First-principles data

We ran DFT (r2SCAN) on monoclinic Fe-Ni compound Fe5Ni2 (space group C2/m) and found that its modulus of rigidity (G) is 66 GPa and its Young's modulus (Y) is 176 GPa.